Calculated properties

At the r2SCAN+U level, NaLiPuBr6 (space group P-31c) shows an absolute value of the spin moment μ_S at the Pu site (SOC included) of 3.83 μ_B and a spin contribution to the total magnetic moment with SOC of 3.87 μB per formula unit.